Simulation summary

DFT (r2SCAN) run on cubic TiMn3Co8Si4(111) surface (Pm-3m) finished: specific surface energy = 2.76 J/m2
r2SCAN+rVV10 shifted to the HSE06 gap run on Rb2EuCdBi2 (P-4m2) finished: calculated absorption onset relative to the band gap = 0.07 eV, optical absorption edge at 10 μm⁻¹ (direct transitions only) = 1.04 eV, absorption coefficient at 589 nm from direct transitions = 10 per μm, theoretical maximum power conversion efficiency of a 0.5 μm thick solar cell from direct absorption = 22.2 %